crystal & symmetry & theory & photon energy at which an insulator's absorption reaches 5 per μm by DMFT [eV] & absorption coefficient at 633 nm by DMFT [per μm] & reflectance at 633 nm by DMFT [%] & gap of the paramagnet in DMFT's optics [eV] & solar absorptance of an insulator's 200 nm film by DMFT [%] \\
\hline
spinel CoFe2O4 & Fd-3m & PBEsol+DMFT at 600 K with no U on the anions & 3.5 & 0.0 & 10 & 2.9 & 3 \\